First-principles data

- La4Pt3 in #167: r²SCAN energy width ΔE of the transparent range above the lowest plasmon resonance 0.00 eV, width of the hyperbolic energy window 0.00 eV, chroma √(a*² + b*²) 38, L* value 80, CIE a* -5, b* value 37
- half-Heusler MnPtSn in F-43m: r²SCAN energy width ΔE of the transparent range above the lowest plasmon resonance 0.00 eV, width of the hyperbolic energy window 0.00 eV, chroma √(a*² + b*²) 13, L* value 63, CIE a* -6, b* value -11
- Ba3Au2O in #63: r2SCAN+rVV10 energy width ΔE of the transparent range above the lowest plasmon resonance 0.00 eV, width of the hyperbolic energy window 0.00 eV, chroma √(a*² + b*²) 17, L* value 52, CIE a* 14, b* value 8
- Nd2CuO4-type La2PdO4: r²SCAN energy width ΔE of the transparent range above the lowest plasmon resonance 0.29 eV, width of the hyperbolic energy window 0.58 eV, chroma √(a*² + b*²) 6, L* value 44, CIE a* -1, b* value -6
- orthorhombic perovskite calcium ruthenium trioxide: r²SCAN energy width ΔE of the transparent range above the lowest plasmon resonance 0.54 eV, width of the hyperbolic energy window 0.00 eV, chroma √(a*² + b*²) 11, L* value 55, CIE a* -4, b* value -10